## NaAlUO5 (space group C2/c)
DFT (r2SCAN) results
occupation n_3p per Al atom: 0.6
centroid of the occupied Al 3p PDOS (E_VBM = 0): -2.96 eV
occupation n_6d per U atom: 1.7
centroid of the occupied U 6d PDOS (E_VBM = 0): -3.12 eV
occupation n_5f per U atom: 2.4
centroid of the occupied U 5f PDOS (E_VBM = 0): -1.86 eV

## BiSb3Te3S3 (space group Cm), electrons
HSE06+SOC results
largest ratio of power factor to scattering time at room temperature with a thermopower of at least 100 μV/K in magnitude: 1.9 ×10¹⁰ W/(m K² s)
largest ratio of power factor to scattering time at 600 K with a thermopower of at least 100 μV/K in magnitude: 7.0 ×10¹⁰ W/(m K² s)
largest ratio of power factor to scattering time at 900 K with a thermopower of at least 100 μV/K in magnitude: 22 ×10¹⁰ W/(m K² s)

## trigonal LiKSO4
DFT (r2SCAN) results
average K Bader charge: 0.90 e
average Li Bader charge: 0.91 e
average S Bader charge: 4.09 e
average O Bader charge: -1.47 e

## Bi4Ca2Sr3 (space group P21/c)
r2SCAN+rVV10 results
occupation n_6s per Bi atom: 1.8
centroid of the occupied Bi 6s PDOS (E_VBM = 0): -10.33 eV
occupation n_6p per Bi atom: 4.7
centroid of the occupied Bi 6p PDOS (E_VBM = 0): -1.78 eV

## K8Sb2Se (space group Immm)
DFT (r2SCAN) results
calculated density: 2.48 g cm⁻³
E_hull (compound itself excluded from the hull): 24 meV/atom
crystal binding energy relative to isolated atoms: 2.05 eV per atom

## Ni13Pd3 (space group P-6m2), at 5 GPa
DFT (PBEsol) results
DOS near EF (about ±0.4 eV): 1.550 states/eV per atom
electron spin polarization in an energy window around EF: -62.23 %
max. atomic spin moment ms: 0.708 μB

## ZnCu3Ca3 (space group C2/m)
DFT (r2SCAN) results
average volume of calcium atoms by Bader partitioning: 15.8 Å^3
average volume of copper atoms by Bader partitioning: 28.0 Å^3
average volume of zinc atoms by Bader partitioning: 21.7 Å^3

## MgGeAs2 (space group Pna21)
DFT (PBEsol) results
computed smallest direct gap: 0.779 eV

## GaInCu2S4 (space group I-42m)
r2SCAN+rVV10 results
modulus of elasticity in shear: 32 GPa
Young's modulus E: 85 GPa

## Ba3V2O8(01-12) [R-3m]/La2O3(110) [Ia-3] interface
r2SCAN+rVV10 results
work per unit area to separate the interface into two free surfaces: 1.01 J/m^2
minimum atom–atom distance between film and substrate: 2.34 angstrom
dipole potential step across the interface: 0.65 eV

## MnTe2S6 (space group C2/m)
r2SCAN+rVV10 results
first moment of the normalized phonon density of states: 193 cm-1
Debye temperature θD from the average phonon frequency: 370 K
maximum phonon gap width Δω_max: 19 cm-1
phonon zero-point energy EZP: 35.9 meV/atom
cv at 298 K: 0.411 J g⁻¹ K⁻¹

## LiSbF6 (space group R-3), zinc substituting for lithium, 1 in 4
r2SCAN+D4 results
remark: doubtful
net spin magnetisation per cell: 0.348 μB
max. atomic spin moment ms: 0.023 μB

## BaZrO3(100) [Pm-3m]/HgCdTe2(001) [P-4m2] [zincblende (100)] interface
r2SCAN+rVV10 results
work per unit area to separate the interface into two free surfaces: 0.44 J/m^2
minimum atom–atom distance between film and substrate: 2.48 angstrom
dipole potential step across the interface: -0.58 eV

## AgCo2Zr2 (space group P4/mbm)
DFT (r2SCAN) results
resistivity–mean free path product along the worst axis: 19.5 ×10⁻¹⁶ Ω m²

## ScCeGe (space group I4/mmm)
DFT (r2SCAN) results
first-neighbor distance r(Sc–Ge): 2.90 angstrom
first-neighbor distance r(Ce–Ge): 3.21 angstrom

## C28H30MnN6O8S2 (space group P-1)
r2SCAN+rVV10 results
formation energy per atom: -0.26 eV per atom

## MgZrSb (space group I4/mmm), (001) surface, 22.1 Å film
hybrid DFT (HSE06) results
computed VBM–CBM gap: 0.00 eV

## Pa2CsS5 (space group Immm)
r2SCAN+rVV10 results
electric field gradient (EFG) Vzz at cesium nuclei: -8.88 ×10²¹ V/m²
electric field gradient asymmetry η at the cesium nucleus: 0.58
magnitude of the Cs quadrupole coupling constant: 0.736 MHz
highest Cs NQR frequency: 0.152 MHz

## ZnLaSbO (space group P4/nmm)
r2SCAN+rVV10 results
formation energy per atom: -1.97 eV per atom

## NiTeF2(100) (space group P2/c), F termination above Ni
r2SCAN+rVV10 results
vacuum work function: 5.28 eV

## Zn6HfY2 (space group P6/mmm)
DFT (r2SCAN) results
electric field gradient (EFG) Vzz at zinc nuclei: 6.89 ×10²¹ V/m²
electric field gradient asymmetry η at the zinc nucleus: 0.03
magnitude of the Zn quadrupole coupling constant: 20.3 MHz
highest Zn NQR frequency: 6.10 MHz

## FeNiIr6 (space group P4/mmm)
DFT (r2SCAN) results
DOS at the Fermi level (SOC included): 1.03 per eV per atom
cohesion energy calculated with SO coupling: 5.95 eV per atom

## Mg5OSe4 (space group Immm)
DFT (r2SCAN) results
conduction-band effective mass: 0.22 m_0

## NaN3(01-12) [R-3m] with a SnWO4(010) [Pnna] overlayer
r2SCAN+rVV10 with HSE06 band edges results
valence band offset Ev(film) − Ev(substrate): 1.03 eV
conduction band offset Ec(film) − Ec(substrate): -2.43 eV

## CaTeF6 (space group Fm-3m)
DFT (r2SCAN) results
frequency of the most intense IR-active phonon: 320 cm-1
maximum IR mode intensity: 2767 km/mol
combined IR intensity of all vibrational modes: 3778 km/mol
ωLO,max: 528 cm-1

## EuAmZrVO6 (space group Cm)
hybrid DFT (HSE06) results
computed smallest valence-to-conduction band separation at the same k-point: 0.37 eV

## AgRb2As3Se6 (space group P21/c), selenium vacancy, site 4e at 0.25 0.58 0.96
r2SCAN+rVV10 with HSE06 band edges results
remark: further charges may be stable
zero-phonon line for electron capture in charge state +2: 1.80 eV
Franck-Condon shift dFC for capture of an electron by a center of charge +2: 0.50 eV
average phonon energy for electron capture in charge state +2: 15 meV
Huang–Rhys factor S (lower bound, electron capture, q = +2): 32.4
classical barrier for nonradiative electron capture in the +2 charge state: 0.85 eV
emission maximum assuming radiative electron capture by a center of charge +2: 1.30 eV

## Al3Ca (space group Pmmn)
DFT (r2SCAN) results
average Ca Bader charge: 1.30 e
average Al Bader charge: -0.43 e

## Cd2SCl2 (space group P-3m1)
CAM-B3LYP results
computed smallest direct gap: 5.864 eV

## Mn2Se3 (space group R-3)
DFT (r2SCAN) results
modulus of elasticity in shear: 23 GPa
Young's modulus E: 59 GPa

## 2H-MoS2 (space group P63/mmc), N on S's site next to Ta on Mo's site
hybrid DFT (HSE06) results
remark: shallow levels aren't counted
highest stable charge state q_max: 0 e
minimum stable charge: -2 e

## SnBaF4 (space group P4/mmm)
DFT (r2SCAN) results
formation energy per atom: -3.19 eV per atom